Compound; Space group; Method; λ_dip (reflectance) [nm]; Reflectivity at the dip wavelength [%]
SnHgCu2Te2S2; C2; r²SCAN+rVV10; 450; 30
YAu2; I4/mmm; r2SCAN; 480; 42